Simulation summary

When SrMg2As2O8 (P-3) is calculated with HSE06, the cell volume V is 204.5 Å³ and the number of formula units Z is 1.

When Ti2ZnSb3 (P-4m2) is calculated with r2SCAN, the cell volume V (6 atoms) is 121.2 Å³.

We ran PBEsol on LaTiPt2Ga (I-4m2) and found that its cell volume V is 194.7 Å³, its number of atoms in the cell is 10 and its volume per atom is 19.47 Å³.

When LaLuAl2O6 (P-3m1) is calculated with PET-OMat-S+D3(BJ) (machine-learned potential), the cell volume V is 123.0 Å³ and the number of atoms in the cell is 10.

When La3LuO6 (Pm) is calculated with PBEsol, the cell volume V is 151.5 Å³ and the number of atoms in the cell is 10.

We ran r2SCAN on Pt2HfGe2 (I4/mmm) and found that its cell volume V is 172.8 Å³ and its number of atoms in the cell is 10.

We ran PET-OMAD-S (machine-learned potential) on SnPbSi2O8 (Cmmm) and found that its cell volume V (Z = 2) is 248.9 Å³.

We ran r2SCAN on Li3B2C4 (P-6m2) and found that its cell volume V is 65.43 Å³ and its number of atoms in the cell is 9.

We ran r2SCAN on Zr3Sb2O10 (Pc) and found that its cell volume V is 369.0 Å³ and its number of atoms in the cell is 30.

When Li5Fe3Ti2O10 (P1) is calculated with r2SCAN, the cell volume V is 181.2 Å³ and the number of formula units Z is 1.

We ran GFN1-xTB (tight binding) on CSi5 (P3m1) and found that its cell volume V (6 atoms) is 109.8 Å³.

We ran PET-MAD-S 1.6 (machine-learned potential) on LaRhP (I41md) and found that its cell volume V (12 atoms) is 247.9 Å³.

We ran PBEsol on NaLaHfZrO6 (Cm) and found that its cell volume V is 264.9 Å³, its number of atoms in the cell is 20 and its volume per atom is 13.24 Å³.

We ran r2SCAN on LaRuIrSi2 (I-4m2) and found that its cell volume V is 177.6 Å³ and its number of formula units Z is 2.

When Tl2S2Te (Cmc2_1) is calculated with PET-MAD-S 1.6 (machine-learned potential), the cell volume V is 589.0 Å³ and the number of atoms in the cell is 20.

We ran SevenNet-0 (machine-learned potential) on Li4TeO5 (P-1) and found that its cell volume V (20 atoms) is 191.7 Å³ and its volume per atom is 9.587 Å³.

We ran PBE+D3(BJ) on In4Se3S (P3m1) and found that its cell volume V is 227.5 Å³ and its number of formula units Z is 1.

We ran r2SCAN on LaNiSi2 (Cmcm) and found that its cell volume V is 287.7 Å³ and its number of atoms in the cell is 16.

We ran r2SCAN on Ba2SrSn2 (P4/mbm) and found that its cell volume V (10 atoms) is 414.9 Å³ and its volume per atom is 41.49 Å³.

We ran r²SCAN+U on MnTi2O6 (P4_2/mnm) and found that its cell volume V (18 atoms) is 181.1 Å³.

We ran r2SCAN on Ta2SbO6F (Imma) and found that its cell volume V is 566.0 Å³ and its number of formula units Z is 4.

When cubic titania (Fm-3m) is calculated with GFN1-xTB (tight binding), the cell volume V (12 atoms) is 108.6 Å³.

When RbCs4F3Br2 (P4/mmm) is calculated with PBE, the cell volume V (10 atoms) is 308.8 Å³.

When Na2H6SnO6 (R-3) is calculated with PBE+D3(BJ), the cell volume V (hexagonal axes) is 431.2 Å³, the number of atoms in the cell is 45 and the volume per atom is 9.583 Å³.

We ran HSE03 on LiMgAu2 (Cmmm) and found that its cell volume V is 131.0 Å³ and its number of formula units Z is 2.

When Cu2CdCl4 (I-4) is calculated with r²SCAN+rVV10, the cell volume V is 314.3 Å³ and the number of atoms in the cell is 14.

We ran PBEsol on TiNiGe (P4/nmm) and found that its cell volume V (6 atoms) is 82.31 Å³.

When ScZr4Tl (Cmmm) is calculated with HSE12s, the cell volume V (Z = 2) is 280.3 Å³ and the volume per atom is 23.36 Å³.

When Fe4Ir2GaGe (P-4m2) is calculated with HSEsol, the cell volume V (8 atoms) is 103.8 Å³.

When Ge7Si9 (P1) is calculated with r2SCAN, the cell volume V is 678.4 Å³ and the number of formula units Z is 2.

We ran r2SCAN on Ga5C (P-1) and found that its cell volume V (48 atoms) is 889.9 Å³.

We ran PET-MAD-S 1.6+D3(BJ) (machine-learned potential) on ordered BiSbSe1.5TeS0.5 (Pm) and found that its cell volume V (10 atoms) is 292.0 Å³ and its volume per atom is 29.20 Å³.